DFT results

r2SCAN meta-GGA run on HfNbGaC [R3m] finished: total magnetic moment = 0.00 μB per formula unit
r2SCAN+rVV10 run on monoclinic Na3IrCl7 [Cm, No. 8] finished: total magnetic moment = 1.00 μB per formula unit
r2SCAN meta-GGA run on Cs4KSiBiAs2 [P21/m] finished: total magnetic moment = 0.00 μB per formula unit
DFT (PBE) run on Li2CoGeO4 [P2/m] (remark: another spin order may be lower) finished: total magnetic moment = 3.01 μB per formula unit
HSE06+D3 run on Bi2SnTe4 [R-3m] finished: total magnetic moment = 0.00 μB per formula unit
DFT (PBEsol) run on monoclinic TlSnF3 [Cm, No. 8] finished: total magnetic moment = 0.00 μB per formula unit
r2SCAN+rVV10 run on monoclinic AgAuCl2 [C2/m, No. 12] finished: total magnetic moment = 0.00 μB per formula unit
r2SCAN meta-GGA run on rhombohedral NaLi15O8 [R3m, No. 160] finished: total magnetic moment = 0.00 μB per formula unit
AK13 run on rhombohedral CaFeSb2O6 [R3, No. 146] (remark: another spin order may be lower) finished: total magnetic moment = 4.0 μB per formula unit
AM05 run on orthorhombic AgMnSnSe4 [Imma, No. 74] finished: total magnetic moment = 2.60 μB per formula unit
r2SCAN meta-GGA run on tetragonal Hf2TiAlN [P4/mmm, No. 123] finished: total magnetic moment = 0.00 μB per formula unit
HSE06 hybrid DFT run on famatinite Cu3SbS4 finished: total magnetic moment = 0.00 μB per formula unit
LAK run on hexagonal Co3NiCu3In [P-6m2, No. 187] (remark: another spin order may be lower) finished: total magnetic moment = 6.02 μB per formula unit
r2SCAN meta-GGA run on trigonal In2TeSe2 [P3m1, No. 156] finished: total magnetic moment = 0.00 μB per formula unit
DFT (PBEsol) run on tetragonal MgNiGa [P4/nmm, No. 129] finished: total magnetic moment = 0.00 μB per formula unit
r2SCAN+rVV10 run on triclinic MnFeSe2I [P-1, No. 2] (remark: the magnetic order is undecided) finished: total magnetic moment = 0.62 μB per formula unit